{"compound": "MoAuZn", "space_group": "P4mm", "method": "DFT-r2SCAN", "unit-cell volume [Å³]": 92.81, "number of atoms in the cell": 6}
{"compound": "Cs2Ag2TiS4", "space_group": "P42/mcm", "method": "DFT-PBE", "conventional cell volume (Z = 2) [Å³]": 519.7}
{"compound": "cubic Y2HgS4", "space_group": "#227", "method": "r2SCAN+rVV10", "unit-cell volume [Å³]": 1414, "number of atoms in the cell": 56}
{"compound": "HfTi3Cr2Si4", "space_group": "Amm2", "method": "DFT-HSE06", "cell volume V [Å³]": 287.8, "number of atoms in the cell": 20}
{"compound": "tetragonal CsCdCl2Br", "space_group": "#123", "method": "BLYP", "unit-cell volume (Z = 1) [Å³]": 170.6}
{"compound": "orthorhombic IrC4N2H4Br2", "space_group": "#65", "method": "rVV10", "unit-cell volume [Å³]": 329.9, "number of atoms in the cell": 26, "volume per atom [Å³]": 12.69}
{"compound": "CuAu-ordered InGaSb2", "method": "DFT (LDA)", "conventional cell volume [Å³]": 123.6, "number of formula units Z": 1}
{"compound": "tetragonal Na2Zn2AsP", "space_group": "#115", "method": "DFT-HSE06", "cell volume V [Å³]": 118.7, "number of formula units Z": 1}
{"compound": "tetragonal AlAsO4", "space_group": "#109", "method": "DFT-r2SCAN", "cell volume V (24 atoms) [Å³]": 215.0}
{"compound": "cubic Ba2TiFeO6", "space_group": "#225", "method": "PET-OMat-S (machine-learned potential)", "unit cell volume (Z = 4) [Å³]": 533.3}
{"compound": "rhombohedral CuInSn2O6", "space_group": "#146", "method": "DFT-r2SCAN", "conventional cell volume (hexagonal axes, Z = 3) [Å³]": 371.0}
{"compound": "tetragonal CaPbSn2O6", "space_group": "#123", "method": "DFT-PBEsol", "unit cell volume (Z = 1) [Å³]": 132.7, "volume per atom [Å³]": 13.27}